First-principles data

| compound | symmetry | system | functional | result |
|---|---|---|---|---|
| Ti3Nb2Fe3Ru2Sb5 | Imm2 | double counting: fixed, bands: r2scan, kelvin: 600 | r²SCAN+DMFT at 600 K with a fixed double counting | magnetic-ion contribution to the states at the poorer edge of the DMFT gap (0 if there is no gap or a wide band sets it) 0.00 % |
| Mn2Ge | P63/mmc | - | r²SCAN+DMFT at 600 K with a fixed double counting | magnetic-ion contribution to the states at the poorer edge of the DMFT gap (0 if there is no gap or a wide band sets it) 0.00 %; site-averaged persistent magnetic moment μ_Mn in DMFT 2.90 μ_B |